| compound | space group | functional | result |
|---|---|---|---|
| La3Se4Br | C2/m | GGA-PBEsol | cell volume (32 atoms) 978.0 Å³ |
| Y2HfO5 | C2/m | HSE06 | cell volume 434.6 Å³; number of atoms in the cell 32 |
| AlInO3 | R3c | GGA-PBEsol | cell volume (hexagonal axes, Z = 6) 305.6 Å³ |
| Cd2Au2O7 | Fd-3m | r²SCAN | cell volume (Z = 8) 1071 Å³ |
| GaAlP2 | R3m | PET-OMat-S (machine-learned potential) | cell volume (hexagonal axes) 254.7 Å³; number of formula units Z 3; volume per atom 21.22 Å³ |
| MgAu2Sn | Fm-3m | r²SCAN | cell volume 310.0 Å³; number of formula units Z 4 |
| L11 NiCu | - | PET-MAD-S 1.6 (machine-learned potential) | cell volume (hexagonal axes) 64.82 Å³; number of formula units Z 3 |
| LaRhPdSbAs | P4/nmm | GGA-PBEsol | cell volume (Z = 2) 201.3 Å³ |
| KCuH3 | I4/mcm | PET-OMat-S+D3(BJ) (machine-learned potential) | cell volume 221.4 Å³; number of formula units Z 4; volume per atom 11.07 Å³ |
| Au2HgSiTe4 | I-42m | optB88-vdW | cell volume 510.4 Å³; number of formula units Z 2 |
| Co2Ir7Ag2Cu | Pm | SevenNet-l3i5 (machine-learned potential) | cell volume 169.5 Å³; number of formula units Z 1 |
| BaRhCd | C2/m | r²SCAN | cell volume 338.4 Å³; number of atoms in the cell 12 |
| NaPb2ICl4 | C2/m | r2SCAN+rVV10 | cell volume (Z = 2) 441.1 Å³ |
| Mg2CdO3 | Cc | r²SCAN | cell volume 315.4 Å³; number of formula units Z 4; volume per atom 13.14 Å³ |
| Mo3O5 | P-1 | r2SCAN+U | cell volume (Z = 8) 761.0 Å³ |
| Al2TeSe | R3m | MACE-MPA-0+D3(BJ) (machine-learned potential) | cell volume (hexagonal axes) 326.7 Å³; number of formula units Z 3 |